Computed values

Task: estimate the r2SCAN + SOC result for electron carriers in CaMg₃O₄ [Pmmm, orthorhombic].
Answer: highest power factor over relaxation time (300 K) 2.5 ×10¹⁰ W/(m K² s), highest power factor over relaxation time (600 K) 6.9 ×10¹⁰ W/(m K² s) and highest power factor over relaxation time (900 K) 12 ×10¹⁰ W/(m K² s)

Q: What does HSE06 + SOC give for hole transport in Ba₃In₂O₅Cl₂ [I4/mmm, tetragonal]?
A: The highest power factor over relaxation time (300 K) is 9.1 ×10¹⁰ W/(m K² s), the highest power factor over relaxation time (600 K) is 18 ×10¹⁰ W/(m K² s) and the highest power factor over relaxation time (900 K) is 25 ×10¹⁰ W/(m K² s).

Q: What does HSE06 + SOC give for electron carriers in Cs₂SiS₃ [C2/m, monoclinic]?
A: The highest power factor over relaxation time (300 K) is 5.9 ×10¹⁰ W/(m K² s), the highest power factor over relaxation time (600 K) is 12 ×10¹⁰ W/(m K² s) and the highest power factor over relaxation time (900 K) is 15 ×10¹⁰ W/(m K² s).

Task: estimate the HSE06 + SOC result for hole transport in ordered Hg₀.₅Cd₀.₅S [Pmn2₁, orthorhombic].
Answer: highest power factor over relaxation time (with a coefficient of at least 100 microvolt per K, 300 K) 8.9 ×10¹⁰ W/(m K² s)